First-principles data

compound & space group & theory & result \\
\hline
Cs2PtI6 & Fm-3m & PBE & unit cell volume 1632 Å³; number of formula units Z 4; volume per atom 45.35 Å³ \\
Cs1 Na1 & Fd-3m & r²SCAN+rVV10 & cell volume V 1030 Å³; number of formula units Z 8 \\
S & P3221 & PET-OMat-S+D3(BJ) (machine-learned potential) & cell volume V 68.91 Å³; number of atoms in the cell 3 \\
Ga1 O6 V2 & Cm & r²SCAN+U & volume of the conventional unit cell (18 atoms) 193.0 Å³ \\